[r2SCAN+rVV10] monoclinic Sc3Te2Se2 in C2/m: field gradient Vzz (Te) = -5.09 ×10²¹ V/m², field gradient's asymmetry (Te) = 0.16, field gradient Vzz (Se) = 0.94 ×10²¹ V/m², field gradient's asymmetry (Se) = 0.98
[r2SCAN] W2Mo6Cr in P-3m1: field gradient Vzz (W) = 2.18 ×10²¹ V/m², field gradient's asymmetry (W) = 0.00, field gradient Vzz (Cr) = -0.02 ×10²¹ V/m²
[r2SCAN] M'-type TaGdO4: field gradient Vzz (Gd) = -8.39 ×10²¹ V/m², field gradient's asymmetry (Gd) = 0.22, quadrupole coupling size (Gd) = 257 MHz, highest NQR line (Gd) = 130 MHz, field gradient Vzz (Ta) = -28.6 ×10²¹ V/m², field gradient's asymmetry (Ta) = 0.23
[r2SCAN] YCoAl2 in Cmmm: field gradient Vzz (Y) = 3.59 ×10²¹ V/m², field gradient's asymmetry (Y) = 0.07, field gradient Vzz (Co) = -5.18 ×10²¹ V/m², field gradient's asymmetry (Co) = 0.12, quadrupole coupling size (Co) = 52.6 MHz, highest NQR line (Co) = 11.3 MHz